Compound	Symmetry	Case	Theory	Remark	Result	expt.
LaNiZn	Pnma, #62	-	r2SCAN meta-GGA	-	plasma frequency 3.66 eV; rms Fermi velocity 3.81 ×10⁵ m/s; resistivity times mean free path 15.0 ×10⁻¹⁶ Ω m²; lowest plasma frequency 2.74 eV; highest plasma frequency 4.42 eV; resistivity times mean free path along best axis 10.4 ×10⁻¹⁶ Ω m²	-
C11H9AgCl4N2O2	P2_1, #4	-	r2SCAN+rVV10	-	electron mass (along b) 33 m_e	-
Li5ReO5	C2/m	-	r2SCAN shifted to the HSE06 gap	-	computed onset above band gap 0.23 eV; onset of direct absorption at 10 per μm 2.82 eV; direct absorption at 589 nm 1.7 per μm; efficiency of an ideal solar cell 0.5 μm thick by direct absorption 23.5 %	-
CoNiSi4	I4_1/amd, #141	-	r2SCAN meta-GGA	-	density 5.04 g/cm³; energy above competing phases -29 meV/atom; cohesive energy 5.10 eV/atom; states at Fermi level 0.17 per eV per atom	-
Zr2TcPd	Fm-3m, #225	-	r2SCAN meta-GGA	-	mean Bader charge (Zr) 1.46 e; mean Bader charge (Tc) -1.53 e; mean Bader charge (Pd) -1.40 e	-
Pt2In2O7	Fd-3m, #227	-	r2SCAN meta-GGA	-	electrons per atom (filled shells, O 2p) 4.9; band centre from the valence band top (filled shells, O 2p) -3.48 eV	-
CePd3In2	Pnma, #62	-	r2SCAN meta-GGA	-	unscreened plasma energy of free electrons 2.89 eV; least unscreened plasma energy over polarisations 2.04 eV; lowest plasmon 11.38 eV; plasmonic quality −ε1/ε2 at 633 nm 0.06; sunlight absorbed by an opaque piece 42 %; daylight through a 10 nm film 30 %	-
cubic CsF (100)/cubic SrTiO3 (100) interface	-	-	r2SCAN+rVV10 with HSE06 band edges	-	valence offset (film less substrate) -1.85 eV; conduction offset (film less substrate) 2.16 eV	-
Zn6STe5	C222, #21	-	r2SCAN meta-GGA	-	lowest optical phonon at the zone centre (negative if imaginary) 54.17 cm⁻¹; mean lattice thermal conductivity at 300 K 9.354 W/(m K); mean lattice thermal conductivity at 300 K with a single isotope of each element 9.678 W/(m K)	-
Ag2GaAlTe4	I-4, #82	V_Al center, at the allowed chemical potentials that minimize its formation energy	r2SCAN+rVV10 with HSE06 band edges	further charges may be stable	formation energy with Fermi level at valence band top (charge +3) 2.44 eV; formation energy with Fermi level at valence band top (charge +2) 2.28 eV; formation energy with Fermi level at valence band top (charge -2) 2.61 eV; formation energy with Fermi level at valence band top (charge -3) 3.72 eV	-
Mg6NiBi2	P-62m, #189	-	r2SCAN meta-GGA	-	field gradient Vzz (Ni) 2.55 ×10²¹ V/m²; field gradient's asymmetry (Ni) 0.00; quadrupole coupling size (Ni) 9.99 MHz; highest NQR line (Ni) 5.00 MHz; field gradient Vzz (Bi) 40.0 ×10²¹ V/m²; field gradient's asymmetry (Bi) 0.00	-
CaZn3	R-3m, #166	-	r2SCAN meta-GGA	-	permittivity at 633 nm (ε1) -18; permittivity at 633 nm (ε2) 13	-
Cs2Sn2Cl5I	Amm2, #38	(001) in-plane biaxial strain of +1%	DFT (PBEsol)	-	lowest optical phonon at the zone centre (negative if imaginary) -41.73 cm⁻¹	-
Ni2Ge (dinickel germanide)	P-62m, #189	-	PBEsol+DMFT	-	largest lasting moment of a d shell in the paramagnet 0.043 μB; largest instantaneous moment of a d shell 0.982 μB; mass enhancement of the quasiparticles 1.303	-
Ni9IrZn2	P4/mmm, #123	-	r2SCAN meta-GGA	-	resistivity times mean free path along worst axis 13.8 ×10⁻¹⁶ Ω m²; spin polarisation of current 35 %	-
IrPtGa2	P4/mmm	-	r2SCAN meta-GGA	-	unscreened plasma energy of free electrons 7.00 eV; least unscreened plasma energy over polarisations 5.66 eV; lowest plasmon 18.87 eV; plasmonic quality −ε1/ε2 at 633 nm 0.08; sunlight absorbed by an opaque piece 39 %; daylight through a 10 nm film 34 %	-
C12H10Cl2N2Zn	P-1, #2	-	r2SCAN+rVV10	-	elastic constant (C44) 11.9 GPa; elastic constant (C55) 13.9 GPa; elastic constant (C66) 13.0 GPa; elastic constant (C14) -5.6 GPa; elastic constant (C15) -0.7 GPa; elastic constant (C16) -1.4 GPa	-
Sc6CSb2	Fm-3m, #225	-	r2SCAN meta-GGA	-	mean Bader charge (Sc) 1.13 e; mean Bader charge (C) -2.37 e; mean Bader charge (Sb) -2.21 e	-
La3ZnGa3Ge2	P-62m, #189	-	r2SCAN meta-GGA	-	interband ε2 (0.5 eV) 41; interband ε2 (0.75 eV) 41; interband ε2 (1 eV) 63; interband ε2 (1.25 eV) 45; interband ε2 (1.5 eV) 32; interband ε2 (2 eV) 30	-
Ba2PdAu3Sn4	P-4m2	-	r2SCAN meta-GGA	-	mean Bader basin volume (Ba) 26.9 Å³; mean Bader basin volume (Pd) 23.7 Å³; mean Bader basin volume (Au) 28.1 Å³; mean Bader basin volume (Sn) 24.3 Å³	-
stephanite (Ag5SbS4)	-	Cd_Sb center, 1/4 substitution	HSE06 hybrid DFT	doubtful: a missing or small moment may come from starting with too little spin, or none	computed gap between filled and empty levels 0.000 eV	-
Rb2KMg2H7	I4/mmm, #139	-	r2SCAN meta-GGA	-	electron mass (in the ab plane) 0.60 m_e; electron mass (along c) 3.4 m_e	-
C12H14N2O	P2_1, #4	-	r2SCAN+SOC	-	valence spin splitting 0.00 meV; conduction spin splitting 0.00 meV	-
MgCd6O7	Imm2, #44	-	r2SCAN meta-GGA	-	density 6.176 g/cm³; mean distance to the nearest neighbour 2.127 Å; lattice constant a 3.507 Å; lattice constant b 24.94 Å; lattice constant c 4.983 Å; mean distance from Cd to its 4 nearest neighbours 2.194 Å	-
Co9H7	P-31m	-	r2SCAN meta-GGA	-	shear modulus 92 GPa; Young's modulus 235 GPa	-
Cs2NaAlBr5F	I4mm, #107	-	DFT (PBEsol)	-	hole mass (harmonic mean over directions) 0.931 m_e; shear modulus (Hill average) 10.17 GPa; Young's modulus (Hill average) 26.11 GPa; highest zone-centre vibration of the computed cell 603.9 cm⁻¹; Poisson's ratio (Hill average) 0.284; longitudinal speed of sound in a polycrystal 2.832 km/s	-
Y3Cu4In7	C2/m, #12	-	r2SCAN meta-GGA	-	plasma frequency 3.42 eV; rms Fermi velocity 5.59 ×10⁵ m/s; resistivity times mean free path 25.4 ×10⁻¹⁶ Ω m²; lowest plasma frequency 2.97 eV; highest plasma frequency 4.00 eV; resistivity times mean free path along best axis 19.2 ×10⁻¹⁶ Ω m²	-
SnSi5	Cmc2_1, #36	V_Si^× center (site 3 of 5), 36-atom supercell	HSE06 hybrid DFT	doubtful: a label or description may not fit the structure that was computed	density of states within about 0.4 eV of the Fermi level 0.161 states/eV per atom	-
rhombohedral LaFeO3	R-3c	-2% uniaxial strain along [0001]	optB86b-vdW	-	density of states within about 0.2 eV of the Fermi level 0.669 states/eV per atom; spin polarisation near the Fermi level -55.54 %; largest spin moment on one atom 2.906 μB	unstrained LaFeO3 (orthorhombic perovskite, Pnma): ordered moment = 4.4 μB (for Fe, neutron diffraction)
MgS (magnesium sulphide)	R3m, #160	-	r2SCAN meta-GGA	-	electron density of states mass 0.28 m_e; effective density of conduction states at 300 K 3.7e+18 per cm³; distance to the next conduction band 0.84 eV; hole mass 1.5 m_e; hole density of states mass 2.1 m_e; effective density of valence states at 300 K 7.4e+19 per cm³	-
TiMnRuGa	F-43m	-	r2SCAN meta-GGA	-	log moment slope with log volume 1.55; hydrostatic bulk modulus 145 GPa	-
monoclinic barium orthotitanate	-	-	HSE06, of the electrons alone, at long wavelengths	-	birefringence 0.042; refractive index 1.862	refractive index = 1.954 (at 589 nm, greatest principal value)